DFT results

According to r2SCAN+rVV10, the point defect V(N)[0] in UNBr [P4/nmm] (N-rich) has a formation energy of 3.67 eV.
According to DFT (PBEsol), VTiMgO₄ [Cm] (remark: not the ground state) has a formation energy of -2.66 eV/atom.